DFT results

compound; space group; functional; result
O3-NaScO₂; -; PBEsol; conventional cell volume (hexagonal axes, 12 atoms) 139.5 Å³
NiHfTe₄; P-3m1; r2SCAN+rVV10; "conventional cell volume 1272 Å³; number of formula units Z 8"
zinc tungsten oxide; Pnc2; HSE06; conventional cell volume (12 atoms) 134.0 Å³
In4NAs3; Amm2; HSE12+SOC; "conventional cell volume 392.8 Å³; number of formula units Z 2; volume per atom 24.55 Å³"
RbAuI₃; C2/m; rVV10; conventional cell volume (20 atoms) 817.4 Å³
Ga₂Al₅As₅Sb₂; R3m; GFN1-xTB (tight binding); "conventional cell volume (hexagonal axes) 991.4 Å³; number of atoms in the cell 42"
Ti₃Zn₂O; P4₁32; r2SCAN+rVV10; "conventional cell volume (24 atoms) 312.5 Å³; volume per atom 13.02 Å³"
MgNi2Sn; Fm-3m; PET-OMAD-S (machine-learned potential); "conventional cell volume 226.2 Å³; number of atoms in the cell 16"